DFT results

[r2SCAN+rVV10] C6H12CuN4OS2 (Cc, monoclinic): ΔEf = -0.2 eV per atom
[HSE06] GdFeO3 (Pnma) (remark: in its own antiferromagnetic order): magnetic moment = 0.0 μB/atom; vs observed: saturation moment per atom = 0.0098 μB (orthoferrite, in a saturating field, weak ferromagnetic moment of canted antiferromagnet)
[r2SCAN] BiAg5Ba6 (Immm, orthorhombic): product of resistivity and electron mean free path along the least favourable axis = 38.7 ×10⁻¹⁶ Ω m²
[r2SCAN] Pt2LaGe (Pnma, orthorhombic): ħω_p = 2.17 eV, rms Fermi velocity ⟨v_F²⟩^(1/2) = 3.79 ×10⁵ m/s, ρ·λ = 42.6 ×10⁻¹⁶ Ω m², ħω_p,min = 1.87 eV, maximum Drude plasma frequency = 2.51 eV, best-axis ρλ = 32.4 ×10⁻¹⁶ Ω m²
[r2SCAN+rVV10 with HSE06 band edges] Al2CuAgTe4 (I-4, tetragonal), copper antisite on the silver site (Cu_Ag), under the most favorable growth conditions for the defect: formation energy (EF = Eg/2) = -0.01 eV
[HSE06] MnPbBaS4 (Fdd2, orthorhombic): calculated direct band gap = 1.97 eV
[r2SCAN+U shifted to the HSE06 gap] BaWF6 (C2/m): refractive index at 589 nm in a direction 35° from the a axis = 1.61, RI at 589 nm (along b) = 1.63, RI at 589 nm (46° from the c axis) = 1.66
[r2SCAN] NbTc–a-HfO2 interface (remark: a learned potential made the glass): work function of the separated electrode = 3.969 eV, unrelaxed work of separation = 2.851 J/m2
[r2SCAN] AuPd4Ni (Pmmm, orthorhombic): imaginary part of the interband dielectric function at 0.5 eV = 82, imaginary part of the interband dielectric function at 0.75 eV = 67, imaginary part of the interband dielectric function at 1 eV = 47, imaginary part of the interband dielectric function at 1.25 eV = 32, imaginary part of the interband dielectric function at 1.5 eV = 26, imaginary part of the interband dielectric function at 2 eV = 19
[r2SCAN+rVV10] Ni3Sn4(20-1) [C2/m] on top of SnS(100) [Pnma]: smallest cross-interface atomic separation = 2.59 Å, interface dipole potential step ΔV = 0.14 eV
[r2SCAN+rVV10] tetradymite (Bi2Te2S) (R-3m, rhombohedral): Pugh's ratio B/G = 1.65, longitudinal wave velocity = 2.74 km/s, shear wave velocity = 1.58 km/s, Debye-averaged speed of sound = 1.76 km/s, Debye temperature = 165 K, minimal lattice thermal conductivity (k_min) = 0.33 W m-1 K-1
[the study of a defect (r2SCAN, against HSE06's band edges)] Al2CTe (I-42d, tetragonal), interstitial silver (Ag_i): defect formation energy at mid-gap under the most favorable growth conditions = 2.51 eV, interstitial formation energy at mid-gap (elemental reference) = 2.51 eV
[r2SCAN] Ca2Rh3In (R-3m): density of states within about 0.2 eV of the Fermi energy = 0.585 states/eV per atom
[r2SCAN+rVV10] BiSnPd2Ba (P2_1/m, monoclinic): C44 = 16.9 GPa, C55 = 26.5 GPa, C66 = 16.1 GPa, C15 = 3.1 GPa, C25 = -8.5 GPa
[r2SCAN] Sn2Rh4Ca3 (C2/m, monoclinic): bulk modulus K = 76 GPa
[HSE06+D3] C4H9PO4S (Pc, monoclinic): calculated bandgap energy = 5.4 eV
[HSE06] AuBi2As, (11-20) film, about 10 Å thick (on the ordered crystal's own axes), with Ni for the outermost Au: calculated bandgap energy = 0.0 eV
[r2SCAN+rVV10] Sn2AgAs3 (Cc, monoclinic), 600 K (remark: metallic, and in good metals electrons carry most of the heat; the lattice part leaves out scattering by electrons, so may be too high): lattice contribution to the thermal conductivity = 1.4 W m-1 K-1, isotopically pure κph = 1.5 W m-1 K-1, κL at 100 nm grain size = 0.99 W m-1 K-1, lattice thermal diffusivity = 0.97 mm²/s, heat capacity at constant volume (Cv) = 1.50 MJ/(m³ K), anharmonic linewidth/frequency (heat-capacity-weighted, %) = 4.3
[r2SCAN+U] MnLaBaF7 (P-1, triclinic): volume = 15 Å^3/atom
[r2SCAN+rVV10] LiBa2AgP2 (P-6m2): energy separation between the two highest valence bands = 0.00 eV
[r2SCAN] CoZr2H5 (P4/ncc, tetragonal): d(log moment)/d(log volume) = 1.15, bulk modulus = 144 GPa
[r2SCAN+rVV10] Y3GeTe2 (Immm, orthorhombic): ħω_p = 3.64 eV, rms Fermi velocity ⟨v_F²⟩^(1/2) = 6.73 ×10⁵ m/s, ρ·λ = 25.5 ×10⁻¹⁶ Ω m², ħω_p,min = 3.40 eV, maximum Drude plasma frequency = 4.03 eV, best-axis ρλ = 22.0 ×10⁻¹⁶ Ω m²
[SevenNet-0 (machine-learned potential)] Sr3AsP (Pmmn, orthorhombic): lowest zone-center optical phonon frequency (negative if imaginary) = -58.48 cm^-1
[r2SCAN+rVV10] silver aluminium diselenide (P4_2/m, tetragonal): electron mass m* in the basal (ab) plane = 0.73 m_0, me* along c = 0.48 m_0
[rev-vdW-DF2] hafnium(IV) telluride (P6_3mc, hexagonal), +0.8% biaxial strain parallel to (0001): density of states within about 0.2 eV of the Fermi energy = 0.288 states/eV per atom, strain energy per atom = 0.820 meV per atom, mean in-plane normal stress in the tension-positive convention = 0.572 GPa
[r2SCAN] a-Ta2O5-HfO2-ZrO2 (molar ratio 55:26.4:18.6) (remark: a learned potential made the glass): dielectric constant κ (static) = 19.091
[r2SCAN] Pb4CdZn2STe6 (Cm, monoclinic), at the lattice parameters of Zn2CdHg4STe6: average nearest-neighbor distance ⟨dNN⟩ = 2.761 Å, mean bond length between the Pb site and its 4 nearest neighbours = 3.085 Å
[r2SCAN] AlZn2Rh (I-4m2, tetragonal): ħω_p = 5.20 eV, rms Fermi velocity ⟨v_F²⟩^(1/2) = 6.78 ×10⁵ m/s, ρ·λ = 12.7 ×10⁻¹⁶ Ω m², ħω_p,min = 4.45 eV, maximum Drude plasma frequency = 5.54 eV, best-axis ρλ = 11.2 ×10⁻¹⁶ Ω m²
[r2SCAN] ordered Si0.25Ge0.75 (P3m1, trigonal), +3% biaxial strain parallel to (0001): strain energy per atom = 21.78 meV per atom, mean in-plane normal stress in the tension-positive convention = 5.114 GPa
[r2SCAN] PtIr4Nb5 (P4/mmm, tetragonal): electron occupation of the 4d subshell per niobium atom = 4.2, barycentre of the filled part of the Nb 4d band referenced to the Fermi energy = -2.67 eV, electron occupation of the 5d subshell per iridium atom = 7.9, barycentre of the filled part of the Ir 5d band referenced to the Fermi energy = -3.24 eV, electron occupation of the 5d subshell per platinum atom = 8.8, barycentre of the filled part of the Pt 5d band referenced to the Fermi energy = -4.06 eV
[r2SCAN+SOC] Al2Sr3As4 (C2/c, monoclinic): undoped Seebeck coefficient at 900 K = 206 μV K⁻¹
[r2SCAN] Nd5NSe4 (P2_1/m, monoclinic), (10-3) face: specific surface energy = 0.7 J/m2